DFT results

Y6Ge4SiTe (P21/m)
functional: r2SCAN
cell volume V: 1164 Å³
number of formula units Z: 4
volume per atom: 24.26 Å³

TiAlSc2O6 (R32)
functional: MACE-MPA-0 (machine-learned potential)
conventional cell volume (hexagonal axes, Z = 3): 350.6 Å³

YbPd (Pnma)
functional: r2SCAN
volume of the conventional unit cell: 176.5 Å³
number of atoms in the cell: 8
volume per atom: 22.06 Å³

3C-SiC (F-43m)
functional: optB88-vdW
conventional cell volume (8 atoms): 83.65 Å³

SnBe16Zn15Te32 (I-4m2, tetragonal)
functional: HSEsol
unit cell volume: 3228 Å³
number of formula units Z: 2
volume per atom: 25.22 Å³

PtNi3V6 (Amm2, orthorhombic)
functional: r2SCAN
unit-cell volume (Z = 2): 249.9 Å³

BaMg2ZnIn (I4mm)
functional: r2SCAN
cell volume (Z = 2): 280.1 Å³

ZrMgN2 (R-3m, rhombohedral)
functional: PBEsol
unit cell volume (hexagonal axes, 12 atoms): 135.9 Å³
volume per atom: 11.32 Å³

CuSn3O4 (P4mm)
functional: rev-vdW-DF2
unit cell volume: 134.0 Å³
number of formula units Z: 1

Sc5SeTe4 (R-3m)
functional: MS-PBEl
unit cell volume (hexagonal axes): 740.2 Å³
number of formula units Z: 3

Be3Ni6MnSi2 (P4/nmm, tetragonal)
functional: revTPSS
cell volume: 238.1 Å³
number of formula units Z: 2

Hf3TiZn2 (P4mm)
functional: r2SCAN
cell volume V: 112.0 Å³
number of formula units Z: 1

B1 MgO
functional: r2SCAN+rVV10
volume of the unit cell (Z = 4): 73.32 Å³

face-centered cubic Rh
functional: PBE
unit cell volume: 56.63 Å³
number of atoms in the cell: 4

SO3 (P21/c, monoclinic)
functional: r2SCAN+D3(BJ)+SOC
unit-cell volume (16 atoms): 207.5 Å³

pre-perovskite TiPbO3
functional: MACE-MPA-0 (machine-learned potential)
conventional cell volume (40 atoms): 616.4 Å³